Calculated properties

| crystal | symmetry | case | method | remark | ΔHf (EF = E_VBM + Eg/2) [eV] |
|---|---|---|---|---|---|
| geikielite (MgTiO3) | R-3 | point defect Mg_i, growth conditions giving the lowest defect formation energy | r²SCAN with HSE06 band edges | further charges may be stable | -1.19 |
| ordered Mg0.5Zn0.5SnAs2 | I-4 | point defect Al_Zn, growth conditions giving the lowest defect formation energy | r²SCAN+rVV10 with HSE06 band edges | - | -0.03 |